Computed values

Task: estimate the HSE result for platinum indium silicide (Pt6In8Si) (R-3, rhombohedral).
Answer: average volume per atom 19 Å³ per atom

Task: estimate the r²SCAN result for Y3Zn4Al7 (C2/m).
Answer: average volume per atom 18 Å³ per atom

Task: estimate the TM result for Ti2TaSb (P4/mmm).
Answer: average volume per atom 18 Å³ per atom

Q: What does GGA-PBEsol give for iron cobalt telluride (FeCoTe2) (P-3m1, trigonal)?
A: The average volume per atom is 17 Å³ per atom.

Q: What does r²SCAN+rVV10 give for Na3Sr2PaSe6 (C2/m)?
A: The average volume per atom is 27 Å³ per atom.

Task: estimate the LDA result for ordered Mg0.6Zn0.4O (R-3m, rhombohedral).
Answer: average volume per atom 9 Å³ per atom

Q: What does GGA-PBEsol give for YMoN2 (Pnma)?
A: The average volume per atom is 12 Å³ per atom.

Q: What does r²SCAN give for PrGaO3 (R-3c)?
A: The average volume per atom is 12 Å³ per atom.

Q: What does PET-MAD-S 1.6 (machine-learned potential) give for Ge5C (P21) (+1.5% uniaxial strain along [010])?
A: The average volume per atom is 17 Å³ per atom.

Task: estimate the r²SCAN result for cesium rubidium platinum hydride (CsRbPtH4) (I-4m2, tetragonal) (+2% axial strain in the [100] direction).
Answer: average volume per atom 23 Å³ per atom

Q: What does r²SCAN+rVV10 give for LiPdAg3 (I4mm)?
A: The average volume per atom is 15 Å³ per atom.

Q: What does GGA-PBEsol give for yttrium copper germanide (Y3Cu4Ge4) (Immm, orthorhombic) (+3% axial strain in the [001] direction)?
A: The average volume per atom is 17 Å³ per atom.

Task: estimate the GGA-PBEsol result for AgLa2Y intermetallic (I-4m2, tetragonal).
Answer: average volume per atom 28 Å³ per atom

Q: What does r²SCAN give for cesium calcium niobium oxide (Cs2CaNb2O7) (I4/mmm, tetragonal)?
A: The average volume per atom is 16 Å³ per atom.

Task: estimate the GGA-PBEsol result for PbGeAl2F10 (C2, monoclinic).
Answer: average volume per atom 14 Å³ per atom

Task: estimate the MACE-MPA-0 (machine-learned potential) result for Mn2FeGa intermetallic (P4/mmm, tetragonal).
Answer: average volume per atom 13 Å³ per atom